With r²SCAN+U shifted to the HSE06 gap, we obtain for Na3LiMn2O6 (space group C2/m) a direct absorption onset at α = 1 μm⁻¹ of 3.87 eV, a calculated absorption onset relative to the band gap of 0.21 eV, a direct absorption onset at α = 10 μm⁻¹ of 3.91 eV, a direct optical absorption coefficient α at λ = 589 nm of 0.00 per μm and an ideal solar conversion efficiency of a 0.5 micron thick PV cell without phonon-assisted absorption of 0.1 %.

Calculations on ZnMnCl4 (space group P2/m) with r²SCAN+U+rVV10 shifted to the HSE06 gap yield a direct absorption onset at α = 1 μm⁻¹ of 5.78 eV, a calculated absorption onset relative to the band gap of 1.08 eV, a direct absorption onset at α = 10 μm⁻¹ of 6.32 eV, a direct optical absorption coefficient α at λ = 589 nm of 0.00 per μm and an ideal solar conversion efficiency of a 0.5 micron thick PV cell without phonon-assisted absorption of 0.0 %.

With r²SCAN+U+rVV10 shifted to the HSE06 gap, we obtain for Rb3Mn2Br5Cl2 (space group I4/mmm) a direct absorption onset at α = 1 μm⁻¹ of 4.91 eV, a calculated absorption onset relative to the band gap of 0.29 eV, a direct absorption onset at α = 10 μm⁻¹ of 5.14 eV, a direct optical absorption coefficient α at λ = 589 nm of 0.00 per μm and an ideal solar conversion efficiency of a 0.5 micron thick PV cell without phonon-assisted absorption of 0.0 %.

With r²SCAN shifted to the HSE06 gap, we obtain for BaSi(PO4)2 (space group R-3m) a direct absorption onset at α = 1 μm⁻¹ of 7.45 eV, a calculated absorption onset relative to the band gap of 0.95 eV, a direct absorption onset at α = 10 μm⁻¹ of 7.94 eV, a direct optical absorption coefficient α at λ = 589 nm of 0.00 per μm and an ideal solar conversion efficiency of a 0.5 micron thick PV cell without phonon-assisted absorption of 0.0 %.